crystal & space group & method & magnetic moment per formula unit [μB] \\
\hline
Sc5Al3 & #193 & r2SCAN & 0.00 \\
Sr7Mg2Sb2Te6 & #164 & r2SCAN+rVV10 & 0.00 \\
HfNiP & #194 & r2SCAN & 0.00 \\
Ti4CoAg & #123 & HSE06 & 0.52 \\
TlCd2GaTe4 & #40 & r2SCAN & 0.00 \\
LiVO3 & C2/m & r2SCAN+U & 0.00 \\
Ca2ScNi7P3 & I-4m2 & r2SCAN & 0.00 \\
Mn2Pt5Zn & P4/mmm & r2SCAN & 0.00 \\